r2SCAN run on Fr3YbF6 in R-3m finished: calculated direct band gap = 1.24 eV, calculated electronic band gap Eg with SOC included = 0.87 eV